With r2SCAN+rVV10, we obtain for CsVPS5 (space group P-1) a local magnetic moment on V of 1.05 Bohr magnetons.
With r²SCAN, we obtain for CuMg2GaSe4 (space group I-42m) a m<sub>e</sub>* of 0.18 m_0.
With r²SCAN, we obtain for K<sub>2</sub>Ru(SO<sub>4</sub>)<sub>2</sub>·6H<sub>2</sub>O (space group P2<sub>1</sub>/c) a 3p orbital population per S atom (occupied states) of 1.2, a DOS-weighted average of E − E<sub>VBM</sub> over occupied S 3p states of -8.72 eV, a 2p orbital population per O atom (occupied states) of 4.9 and a DOS-weighted average of E − E<sub>VBM</sub> over occupied O 2p states of -6.14 eV.
With r2SCAN+rVV10, we obtain for hexagonal caesium magnesium bromide (space group P6$_{3}$/mmc, #194) a V<sub>zz</sub> at the Cs nucleus of 3.21 ×10²¹ V/m², an electric field gradient asymmetry η at the cesium nucleus of 0.00, a magnitude of the Cs quadrupole coupling constant of 0.267 MHz, a position of the highest-frequency peak in the cesium NQR spectrum of 0.057 MHz, a V<sub>zz</sub> at the Mg nucleus of -0.161 ×10²¹ V/m² and an electric field gradient asymmetry η at the magnesium nucleus of 0.00.
Calculations on ordered BeGeSb<sub>1.5</sub>P<sub>0.5</sub> (space group C2) with r2SCAN+rVV10 yield a net magnetization of 0.00 Bohr magnetons per atom.
With r²SCAN, we obtain for RhPt<sub>3</sub> (space group I4/mmm) a net magnetization of 0.51 Bohr magnetons per atom.
Calculations on Mg<sub>3</sub>Zr<sub>9</sub>C<sub>2</sub>N<sub>10</sub> (space group P-3m1) with r2SCAN, for the best-conducting or the mean polarisation (remark: above a zero of ε1 at 2.02 eV that is too damped to count) yield a ħω_p of the lowest plasmon (most conductive polarisation or polarisation average) of 14.41 eV.
Calculations on CaZn<sub>6</sub>Si<sub>2</sub> (space group P4/mmm) with r²SCAN yield a bulk modulus of 81 GPa.
With r²SCAN, we obtain for Ra<sub>2</sub>NiCoS<sub>4</sub> (space group P4mm) a 3d orbital population per Ni atom (occupied states) of 8.5, a Ni 3d-band center vs. E<sub>F</sub> (occupied states) of -2.96 eV, a 3d orbital population per Co atom (occupied states) of 7.5, a Co 3d-band center vs. E<sub>F</sub> (occupied states) of -3.10 eV, a 3p orbital population per S atom (occupied states) of 5.2 and a S 3p-band center vs. E<sub>F</sub> (occupied states) of -3.18 eV.
Calculations on CoNi<sub>2</sub>Cu (space group R-3m) with r²SCAN yield a CIELAB lightness of 84, an a* value of 2, a CIELAB yellow-blue coordinate b* of 2 and a C* value in CIELAB color space of 3.
With r²SCAN, we obtain for K<sub>2</sub>Pt (space group Fm-3m) a shear modulus G of 7.8 GPa, a Young's modulus of elasticity of 20.3 GPa, a lateral contraction ratio ν of 0.30, a mass per unit volume of 4.22 g cm⁻³, a bulk modulus of elasticity of 17.0 GPa and a universal anisotropy index A^U of 0.14.
Calculations on Y<sub>3</sub>ZrAl<sub>8</sub> (space group P3m1) with r²SCAN yield a cell volume per atom of 19.5 Å^3/atom.
Calculations on NiAs-type PtSn (space group P63/mmc) with PBEsol yield a frequency of the lowest Γ-point optical mode (negative values denote imaginary frequencies) of 76.62 cm-1.
With r²SCAN, we obtain for Sc<sub>4</sub>AlC<sub>2</sub>Bi (space group P-6m2) a width of the hyperbolic frequency range of 0.28 eV and an average imaginary part of the interband relative permittivity (800–2500 nm) of 24.
Calculations on NH<sub>4</sub>ScF<sub>4</sub> (space group Pnma) with r2SCAN+rVV10 yield an average volume of nitrogen atoms by Bader partitioning of 15.6 Å3, an average volume of hydrogen atoms by Bader partitioning of 2.5 Å3, an average volume of scandium atoms by Bader partitioning of 8.1 Å3 and an average volume of fluorine atoms by Bader partitioning of 16.3 Å3.
With r²SCAN, we obtain for Ru2GeSi (space group P21) a bulk modulus of 203 GPa.
With HSE06, we obtain for ordered Ge<sub>0.5</sub>Si<sub>0.5</sub> (space group C2/m) a calculated band gap of 1.45 eV. Experimentally, Ge0.5Si0.5 (alloy, amorphous) has an optical gap of 1.43 eV (film, hydrogenated a-Si,Ge:H, about 50 at.% Ge, magnetron sputtered, Tauc plot).
Calculations on a vacancy on the oxygen sublattice (v<sub>O</sub>) in ScVO<sub>2</sub>(SeO<sub>3</sub>)<sub>2</sub> (space group P2<sub>1</sub>/c) (site 4e at 0.5 0.57 0.97) with r2SCAN with HSE06 band edges yield an E(-/2-) - E<sub>VBM</sub> of 3.55 eV and an E<sub>CBM</sub> - E(-/2-) of 0.41 eV.
With r²SCAN, we obtain for CoMn<sub>2</sub>Te<sub>4</sub> (space group C2/m) an E<sub>form</sub> of -0.33 eV atom⁻¹.
Calculations on the (100) surface of KAuTe<sub>2</sub> (space group P4/mbm) (12.1 Å film) with PBEsol yield a surface formation energy of 0.15 J/m².
Calculations on Bi<sub>4</sub>Pd<sub>6</sub>O<sub>19</sub> (space group I23) with r²SCAN yield an absorptive part of the interband relative permittivity at 3 eV of 10 and an absorptive part of the interband relative permittivity at 5 eV of 8.1.
Calculations on a vacancy on the magnesium sublattice (V<sub>Mg</sub>) in BiMg<sub>2</sub>O<sub>2</sub>(PO<sub>4</sub>) (space group Pnma) (site 4c at 0.41 0.25 0.8, in the growth that favours it most) with r2SCAN with HSE06 band edges (remark: further charges may be stable) yield an E<sub>f</sub>(q = +2, E<sub>F</sub> = E<sub>VBM</sub>) of 2.26 eV, an E<sub>f</sub>(q = +1, E<sub>F</sub> = E<sub>VBM</sub>) of 3.15 eV, an E<sub>f</sub>(q = 0, E<sub>F</sub> = E<sub>VBM</sub>) of 4.42 eV, an E<sub>f</sub>(q = -1, E<sub>F</sub> = E<sub>VBM</sub>) of 4.85 eV and an E<sub>f</sub>(q = -2, E<sub>F</sub> = E<sub>VBM</sub>) of 6.73 eV.
With r²SCAN, we obtain for Na6HfO5 (space group I4mm) an E<sub>form</sub> of -2.09 eV atom⁻¹.
With r²SCAN, we obtain for CaMg<sub>14</sub>Sb (space group Amm2) a density of states at the Fermi energy of 0.38 per eV per atom.